Na2AgSbS4 (#82) / r2SCAN meta-GGA / conventional cell volume 429.4 Å³ / number of atoms in the cell 16
CdMnO3 (#62) / r2SCAN+U / volume of the conventional unit cell 206.0 Å³ / number of atoms in the cell 20 / volume per atom 10.30 Å³
CaInAlSe4 (I-4) / OFR2 (remark: doubtful: it relaxed to a cell whose proportions differ from the given one's by over 8%) / unit cell volume (Z = 2) 388.8 Å³
CsK2LiBaMg3F12 (Cmcm) / r2SCAN+rVV10 / conventional cell volume 1078 Å³ / number of formula units Z 4
Bi4Al7CrO18 (#3) / r2SCAN meta-GGA / conventional cell volume (Z = 1) 362.7 Å³
Ti4Ir4SiGe3 (#6) / HSE06 hybrid DFT / unit cell volume 179.0 Å³ / number of atoms in the cell 12
HfSiC2 (#160) / GGA-PBEsol / cell volume (hexagonal axes) 156.5 Å³ / number of atoms in the cell 12
Sr3YMoO6 (#167) / r2SCAN meta-GGA / cell volume V (hexagonal axes, 66 atoms) 972.8 Å³
TlInPBi (#9) / HSE06 hybrid DFT / unit cell volume (16 atoms) 516.7 Å³
K2Sc6Te9 (#193) / r2SCAN+rVV10 / volume of the conventional unit cell 1058 Å³ / number of formula units Z 2 / volume per atom 31.13 Å³
monoclinic ZrO2 (P21/c) / r2SCAN meta-GGA / cell volume V 141.7 Å³ / number of formula units Z 4
ZrMoN2 (R-3m) / GGA-PBEsol / volume of the conventional unit cell (hexagonal axes, 12 atoms) 129.3 Å³ / volume per atom 10.77 Å³